Computed values

| crystal | symmetry | theory | magnetic moment per atom [μ_B/atom] |
|---|---|---|---|
| Y3Zn3In2 | Cmcm | DFT-r2SCAN | 0.07 |